{"compound": "CaMgS2", "space_group": "#166", "system": "temperature: 300", "method": "HSE06", "component of the lattice thermal conductivity tensor along c at 300 K (DFT-HSE06, BTE) [W/(m·K)]": 9.42}